Computed values

[OFR2] Ga₃In₂AgS₄Se₄ (P2, no. 3): excess enthalpy over a mechanical mixture of P4̄2m AgIn₅S₄Se₄ and P4̄2m AgGa₅S₄Se₄ = 8.129 meV per atom